compound; space group; functional; formation energy [eV per atom]
Zr2TiO3; P-6; r2SCAN; -2.83